Calculated properties

| Crystal | Space group | Functional | Result |
|---|---|---|---|
| divanadium trisulfate | C2/c | r2SCAN+U | RMS atomic displacement (O, a axis, 298 K) 0.109 Å; u_rms(O) along b at 298 K 0.113 Å; root mean square atomic displacement (O, ∥ c, 298 K) 0.106 Å |
| Ba₃Si₆O₁₂N₂ | P-3 | r2SCAN | root mean square atomic displacement (Ba, ∥ c, 298 K) 0.095 Å; root-mean-square displacement of barium perpendicular to the c axis at 298 K 0.096 Å; root mean square atomic displacement (Si, ∥ c, 298 K) 0.073 Å; root-mean-square displacement of silicon perpendicular to the c axis at 298 K 0.065 Å; root mean square atomic displacement (O, ∥ c, 298 K) 0.086 Å; root-mean-square displacement of oxygen perpendicular to the c axis at 298 K 0.093 Å |
| Na2UBr6 | P-3m1 | r2SCAN+U | root mean square atomic displacement (Na, ∥ c, 298 K) 0.226 Å; root-mean-square displacement of sodium perpendicular to the c axis at 298 K 0.182 Å; root mean square atomic displacement (U, ∥ c, 298 K) 0.141 Å; root-mean-square displacement of uranium perpendicular to the c axis at 298 K 0.135 Å; root mean square atomic displacement (Br, ∥ c, 298 K) 0.188 Å; root-mean-square displacement of bromine perpendicular to the c axis at 298 K 0.183 Å |
| CaB₂C₂ | I4/mcm | r2SCAN | root mean square atomic displacement (Ca, ∥ c, 298 K) 0.074 Å; root-mean-square displacement of calcium perpendicular to the c axis at 298 K 0.072 Å; root mean square atomic displacement (B, ∥ c, 298 K) 0.079 Å; root-mean-square displacement of boron perpendicular to the c axis at 298 K 0.057 Å; root mean square atomic displacement (C, ∥ c, 298 K) 0.094 Å; root-mean-square displacement of carbon perpendicular to the c axis at 298 K 0.055 Å |
| V₄SrO₉ | P4/n | r2SCAN+U | root mean square atomic displacement (Sr, ∥ c, 298 K) 0.090 Å; root-mean-square displacement of strontium perpendicular to the c axis at 298 K 0.088 Å; root mean square atomic displacement (V, ∥ c, 298 K) 0.098 Å; root-mean-square displacement of vanadium perpendicular to the c axis at 298 K 0.064 Å; root mean square atomic displacement (O, ∥ c, 298 K) 0.110 Å; root-mean-square displacement of oxygen perpendicular to the c axis at 298 K 0.095 Å |
| GaNiBi₂O₆ | R3 | r2SCAN+U | root mean square atomic displacement (O, ∥ c, 298 K) 0.087 Å; root-mean-square displacement of oxygen perpendicular to the c axis at 298 K 0.083 Å |
| defect chalcopyrite zinc gallium telluride | I-4 | r2SCAN+rVV10 | root mean square atomic displacement (Zn, ∥ c, 298 K) 0.125 Å; root-mean-square displacement of zinc perpendicular to the c axis at 298 K 0.121 Å; root mean square atomic displacement (Ga, ∥ c, 298 K) 0.108 Å; root-mean-square displacement of gallium perpendicular to the c axis at 298 K 0.114 Å; root mean square atomic displacement (Te, ∥ c, 298 K) 0.107 Å; root-mean-square displacement of tellurium perpendicular to the c axis at 298 K 0.109 Å |
| NbAgCs₂S₄ | Fddd | r2SCAN+rVV10 | RMS atomic displacement (Cs, a axis, 298 K) 0.197 Å; u_rms(Cs) along b at 298 K 0.178 Å; root mean square atomic displacement (Cs, ∥ c, 298 K) 0.160 Å; RMS atomic displacement (Ag, a axis, 298 K) 0.108 Å; u_rms(Ag) along b at 298 K 0.182 Å; root mean square atomic displacement (Ag, ∥ c, 298 K) 0.222 Å |